DFT results

DFT (r2SCAN) run on Au2Ga (P21/m) finished: convex hull distance ΔE_hull = 3 meV atom⁻¹, crystal binding energy relative to isolated atoms = 3.38 eV atom⁻¹, total DOS at the Fermi energy = 0.31 per eV per atom, unrenormalized Sommerfeld coefficient γ0 = 2.19 mJ/(mol K²), theoretical density = 13.99 g cm⁻³, spin-orbit-corrected formation energy per atom = -0.163 eV atom⁻¹
PBEsol+DMFT run on Fe2PdB2 (P4/mbm) finished: γel = 59.15 mJ/(mol K²)
PBEsol+DMFT run on L10 CoPt (P4/mmm), (001) biaxial strain, ε = -2.25% finished: γel = 31.70 mJ/(mol K²)
DFT (r2SCAN) run on EuB2O4 (Pbcn) finished: phonon entropy at 50 K = 12.6 J/(mol K), phonon entropy at 100 K = 39.9 J/(mol K), phonon entropy at 200 K = 87.5 J/(mol K), phonon entropy at 298 K = 126.0 J/(mol K), phonon entropy at 600 K = 213.5 J/(mol K), phonon entropy at 1000 K = 291.2 J/(mol K)
DFT (r2SCAN) run on ScAu6Zn5 (Cmmm) finished: convex hull distance ΔE_hull = 41 meV atom⁻¹, crystal binding energy relative to isolated atoms = 3.00 eV atom⁻¹, total DOS at the Fermi energy = 0.30 per eV per atom, unrenormalized Sommerfeld coefficient γ0 = 8.4 mJ/(mol K²), theoretical density = 13.23 g cm⁻³, spin-orbit-corrected formation energy per atom = -0.353 eV atom⁻¹
PBEsol+DMFT run on NbTiMoCo (P4mm), on the lattice of HfTiMoCo finished: γel = 9.052 mJ/(mol K²)
r2SCAN+rVV10 run on La8As3TeSe4 (R-3m) finished: convex hull distance ΔE_hull = 16 meV atom⁻¹, crystal binding energy relative to isolated atoms = 5.61 eV atom⁻¹, total DOS at the Fermi energy = 0.37 per eV per atom, unrenormalized Sommerfeld coefficient γ0 = 13.9 mJ/(mol K²), theoretical density = 6.29 g cm⁻³, spin-orbit-corrected formation energy per atom = -2.089 eV atom⁻¹
DFT (r2SCAN) run on MgNi14Ir (Amm2) finished: convex hull distance ΔE_hull = 71 meV atom⁻¹, crystal binding energy relative to isolated atoms = 4.61 eV atom⁻¹, total DOS at the Fermi energy = 1.11 per eV per atom, unrenormalized Sommerfeld coefficient γ0 = 42.1 mJ/(mol K²), theoretical density = 9.70 g cm⁻³, spin-orbit-corrected formation energy per atom = 0.016 eV atom⁻¹
DFT (r2SCAN) run on CaMg3Si4O12 (C2) finished: Cv(50 K) = 24 J/(mol K), Cv(100 K) = 102 J/(mol K), Cv(200 K) = 240 J/(mol K), Cv(298 K) = 326 J/(mol K), Cv(600 K) = 434 J/(mol K), Cv(1000 K) = 474 J/(mol K)
PET-OMAD-S (machine-learned potential) run on SrZn2N2 (P-3m1) finished: lowest optical phonon frequency at Γ (imaginary shown as negative) = 131.0 cm⁻¹, mean coefficient of linear thermal expansion at room temperature = 10.07 ×10⁻⁶ K⁻¹, linear thermal expansivity normal to the c-axis at room temperature = 9.555 ×10⁻⁶ K⁻¹, linear thermal expansion coefficient parallel to the c axis at room temperature = 11.10 ×10⁻⁶ K⁻¹, overall Grueneisen parameter (T = 300 K) = 1.344, molar heat capacity at constant pressure and 300 K = 108.60 J/(mol K)
a learned potential, harmonic, at constant volume, without any electrons' part, on a structure that the potential relaxed and DFT didn't run on RbIn2Sn2 (I4/mmm) finished: harmonic phonon heat capacity at 298 K calculated with a machine-learned potential = 122.5 J/(mol K)
DFT (r2SCAN) run on Sr2Pd4Sn3Ge (P-4m2) finished: convex hull distance ΔE_hull = 30 meV atom⁻¹, crystal binding energy relative to isolated atoms = 4.08 eV atom⁻¹, total DOS at the Fermi energy = 0.49 per eV per atom, unrenormalized Sommerfeld coefficient γ0 = 11.6 mJ/(mol K²), theoretical density = 7.59 g cm⁻³, spin-orbit-corrected formation energy per atom = -0.709 eV atom⁻¹
DFT (r2SCAN) run on RbCr3S5 (C2/m) finished: Cv(50 K) = 37.8 J/(mol K), Cv(100 K) = 102.6 J/(mol K), Cv(200 K) = 175.5 J/(mol K), Cv(298 K) = 199.8 J/(mol K), Cv(600 K) = 217.8 J/(mol K), Cv(1000 K) = 222.3 J/(mol K)
r2SCAN+rVV10 run on AuBi2Te (R-3m) finished: convex hull distance ΔE_hull = 59 meV atom⁻¹, crystal binding energy relative to isolated atoms = 2.91 eV atom⁻¹, total DOS at the Fermi energy = 0.54 per eV per atom, unrenormalized Sommerfeld coefficient γ0 = 5.08 mJ/(mol K²), theoretical density = 10.77 g cm⁻³, spin-orbit-corrected formation energy per atom = -0.024 eV atom⁻¹
r2SCAN+rVV10 run on La4GeAsTe2 (P2/m) finished: convex hull distance ΔE_hull = 0.0 meV atom⁻¹, crystal binding energy relative to isolated atoms = 5.35 eV atom⁻¹, total DOS at the Fermi energy = 0.30 per eV per atom, unrenormalized Sommerfeld coefficient γ0 = 5.68 mJ/(mol K²), theoretical density = 6.22 g cm⁻³, spin-orbit-corrected formation energy per atom = -1.715 eV atom⁻¹
DFT (r2SCAN) run on Ba2Au6Sn3 (P-62m) finished: convex hull distance ΔE_hull = 55 meV atom⁻¹, crystal binding energy relative to isolated atoms = 3.64 eV atom⁻¹, total DOS at the Fermi energy = 0.43 per eV per atom, unrenormalized Sommerfeld coefficient γ0 = 11.1 mJ/(mol K²), theoretical density = 10.32 g cm⁻³, spin-orbit-corrected formation energy per atom = -0.509 eV atom⁻¹